Simulation summary

Formula; Space group; Functional; Remark; Result
Sn2HfTiO6; I4mm; SevenNet-0 (machine-learned potential); -; "cell volume 282.0 Å³; number of formula units Z 2; volume per atom 14.10 Å³"
lutetium indium selenide (LuInSe2); R-3m, No. 166; r2SCAN+rVV10; -; "cell volume (hexagonal axes) 322.8 Å³; number of formula units Z 3"
cesium actinium mercury telluride (CsAcHgTe3); Cmcm, No. 63; r2SCAN+rVV10; -; "cell volume (Z = 4) 977.0 Å³; volume per atom 40.71 Å³"
Mo6Sn2O; Fm-3m; HSE; -; "cell volume 551.6 Å³; number of atoms in the cell 36; volume per atom 15.32 Å³"
TaSiC2; P-4m2, No. 115; MACE-MPA-0 (machine-learned potential); -; "cell volume 48.43 Å³; number of formula units Z 1"
Mg4SnTeSe4; Cm; GGA-PBEsol; -; "cell volume 572.5 Å³; number of atoms in the cell 20"
Fe-Pt-Ga compound Fe2PtGa3; P4/mmm, No. 123; SevenNet-0 (machine-learned potential); -; "cell volume 80.53 Å³; number of formula units Z 1; volume per atom 13.42 Å³"
BaBiO2Cl; Cmcm; GGA-PBEsol; -; cell volume (20 atoms) 426.9 Å³
Mg5S2Se2Te; I-4m2, No. 119; PET-OMat-S (machine-learned potential); -; "cell volume 533.4 Å³; number of formula units Z 2"
strontium indium phosphide (SrIn2P2); C2/m, No. 12; r²SCAN; -; cell volume (10 atoms) 264.6 Å³
BiSbSe3; R3m, No. 160; PET-MAD-S 1.6+D3(BJ) (machine-learned potential); -; cell volume (hexagonal axes, 15 atoms) 418.3 Å³
cobalt chromium iron oxide (CoCrFeO4); Imma, No. 74; GGA-PBE; not the ground state; cell volume (Z = 4) 281.9 Å³
CsRbH2I4; I422; TPSSh; -; cell volume (16 atoms) 692.3 Å³
CdGe11Te12; P3m1, No. 156; r2SCAN+D4; -; "cell volume 673.4 Å³; number of atoms in the cell 24"
Sc2IrZn; Fm-3m; GGA-PBEsol; -; cell volume (16 atoms) 271.2 Å³
Ti2VCN2; I4/mmm, No. 139; SevenNet-0 (machine-learned potential); -; "cell volume 113.3 Å³; number of atoms in the cell 12"